Within r2SCAN+U ΔSCF, scaled to measurement, langasite-type Al3O14Si2Sr3Ta is found to have an estimated lowest 4f→5d absorption energy of Ce³⁺ of 3.73 eV.
CaO8S2Zn [P-4n2] was studied in r2SCAN+U ΔSCF, scaled to measurement, where its estimated lowest 4f→5d absorption energy of Ce³⁺ equals 4.11 eV.